First-principles data

[r²SCAN] Pr2Ni5B4 [C2/m], (001) surface, ending in Ni over Pr: WF = 3.1 eV
[rVV10] Sn3S2SeTe3 [R3]: lowest optical-branch frequency at the BZ center (negative for an imaginary mode) = 39.62 1/cm
[r²SCAN] Rb3AcNb2O8 [P-3m1]: electron effective mass m_n* (density of states) = 0.53 m₀, conduction band effective density of states N_c at 300 K = 9.7e+18 cm^-3, ΔE to next CB = 0.19 eV, hole eff. mass = 7.5 m₀, density-of-states mass m_d* for holes = 13 m₀, effective DOS N_v (T = 300 K) = 1.1e+21 cm^-3
[HSE06 + SOC] K4ZnAs2 [R-3m]: Seebeck coefficient α at 900 K without doping = -705 μV/K
[r²SCAN] Y2RuRh [P4/mmm]: real part of the dielectric constant at a wavelength of 633 nm = -1.8, ε_2 at 633 nm = 11
[HSEsol] CuAu2In [P4/mmm]: electronic DOS in a window of about ±0.2 eV centered on the Fermi energy = 0.237 states/eV per atom, mean Fermi speed = 13.79 10⁵ m/s
[GGA-PBEsol] TiNb2Cu [P4mm], (110) surface, 4.6 Å film: WF = 4.4 eV
[r²SCAN+rVV10] ordered Sr0.5Ca0.5Te [R-3m], at 600 kelvin: frequency at 50% cumulative lattice thermal conductivity = 55 1/cm, frequency at 90% cumulative lattice thermal conductivity = 93 1/cm
[r²SCAN] Y4AgIn3 [P4/mmm]: plasma frequency = 3.11 eV, v_F,rms = 4.06 ×10⁵ m/s, λ × ρ_0 = 23.9 ×10⁻¹⁶ Ω m², plasma frequency along the direction where it is lowest = 2.80 eV, maximum Drude plasma frequency = 3.24 eV, resistivity–mean free path product along the best axis = 23.6 ×10⁻¹⁶ Ω m²
[r²SCAN+rVV10] P4/mmm CoPt(001)/Pnma SrCO3(100) interface: minimum interfacial distance = 2.08 Å, interface dipole potential = 1.38 eV
[SevenNet-l3i5 (machine-learned potential)] BaCaOS [P63mc]: lowest optical-branch frequency at the BZ center (negative for an imaginary mode) = 41.85 1/cm
[r²SCAN] Ba3SrTa2O9 [P-3m1]: relative change in cell parameter a (%) for a relative volume change of 1% = 0.20, relative change in cell parameter c (%) for a relative volume change of 1% = 0.60